SrAg2Pb2 (space group P4/nmm) | DFT-r2SCAN | unit cell volume 276.3 Å³ | number of formula units Z 2
YPaAs2 (space group I4_1/amd) | DFT-r2SCAN | unit cell volume 393.0 Å³ | number of formula units Z 4 | volume per atom 24.56 Å³
wurtzite beryllium oxide (space group P6_3mc) | DFT-r2SCAN | unit cell volume (Z = 2) 27.40 Å³ | volume per atom 6.850 Å³
Cu4V6WTcO24 (space group P21/c) | r²SCAN+U+rVV10 | unit cell volume (Z = 2) 750.2 Å³